Simulation summary

When pyrite-type MgTe₂ is calculated with r²SCAN+rVV10, the unit cell volume is 349.4 Å³ and the number of atoms in the cell is 12.
When orthorhombic MnFe₈Pd₃ [No. 47] is calculated with DFT (PBEsol), the volume of the conventional unit cell is 150.3 Å³, the number of formula units Z is 1 and the volume per atom is 12.52 Å³.
When orthorhombic InVO₄ [No. 63] is calculated with MACE-MPA-0 (machine-learned potential), the unit cell volume (Z = 4) is 346.8 Å³.
When hexagonal LiRaAs [No. 194] is calculated with r²SCAN+rVV10, the volume of the conventional unit cell (Z = 2) is 173.8 Å³.
We ran r²SCAN+U on tetragonal CrV₂O₆ [No. 136] and found that its conventional cell volume (Z = 2) is 175.9 Å³.
When RuCoPtAl [F-43m] is calculated with SOGGA, the cell volume (16 atoms) is 211.0 Å³.
When monoclinic ordered PbSnSeS₀.₅Te₀.₅ [No. 8] is calculated with MACE-MPA-0 (machine-learned potential), the cell volume V (16 atoms) is 474.7 Å³.
We ran r2SCAN meta-GGA on tetragonal Sr₅MgIn₄ [No. 123] and found that its volume of the conventional unit cell is 340.4 Å³ and its number of atoms in the cell is 10.
We ran SevenNet-0 (machine-learned potential) on YVCoCu [Amm2] and found that its volume of the unit cell (Z = 2) is 137.3 Å³.
When rhombohedral Ca₃Zn₃BiSb₂H₃ [No. 146] is calculated with MS0, the volume of the unit cell (hexagonal axes, Z = 3) is 721.1 Å³.
When monoclinic SnC [No. 11] is calculated with r²SCAN+rVV10, the unit cell volume (Z = 40) is 1786 Å³.
When tetragonal TaPd₈ [No. 139] is calculated with SevenNet-0 (machine-learned potential), the unit cell volume is 280.9 Å³ and the number of formula units Z is 2.
We ran HSE06 hybrid DFT on orthorhombic YAu₃ [No. 59] and found that its cell volume V is 158.6 Å³ and its number of formula units Z is 2.
When cubic Cs₂LiYI₆ [No. 225] is calculated with MS-PBEl, the cell volume (Z = 4) is 1855 Å³.
We ran DFT (PBE) on Ta4AsP3 [C2] and found that its volume of the conventional unit cell is 260.8 Å³, its number of atoms in the cell is 16 and its volume per atom is 16.30 Å³.
We ran MACE-MPA-0 (machine-learned potential) on Zr4Ta2Si5 [C2/m] and found that its unit cell volume (Z = 2) is 427.0 Å³ and its volume per atom is 19.41 Å³.